Calculated properties

Task: estimate the r2SCAN result for AcPtSn₂ (No. 63).
Answer: volume 27 Å³ per atom